DFT results

DFT-r2SCAN gives monoclinic RbEu2F8 (C2/m) a calculated band gap E_g of 0.00 eV. DFT-r2SCAN predicts that the (2 0 1) surface plane of monoclinic Ti3GeO8 (P2/m) has a surface ionization energy of 7.82 eV. DFT-r2SCAN predicts that cubic Zn4B6O12S (I-43m) has a Fröhlich polaron constant α of conduction electrons of 1.67, an electron polaron binding energy E_p of 142 meV, a conduction-band polaron mass of 0.70 mₑ and a mean polar LO phonon energy of 83 meV. PET-MAD-S 1.6 (machine-learned potential) predicts that orthorhombic Cu2In (Cmcm) has a lowest q = 0 optical phonon frequency ν_opt (minus sign if imaginary) of 84.43 cm⁻¹. DFT (LDA) gives trigonal WHf2S6 (P-31m) a formation enthalpy of -1.18 eV atom⁻¹. DFT-r2SCAN gives A-site-ordered perovskite CaCu3Ru4O12 an interband ε_2 at 0.5 eV of 34, an interband ε_2 at 0.75 eV of 12 and an interband ε_2 at 1.5 eV of 6.1. HSE06 + spin-orbit coupling gives hole carriers in α-Zn3(PO4)2 a maximum PF/τ at 300 K of 7.4 ×10¹⁰ W/(m K² s), a maximum PF/τ at 600 K of 13 ×10¹⁰ W/(m K² s) and a maximum PF/τ at 900 K of 16 ×10¹⁰ W/(m K² s). r2SCAN+U gives orthorhombic Mn(HF2)2 (Fddd) a ⟨μ_spin(Mn)⟩ including induced moments of 5 μ_B.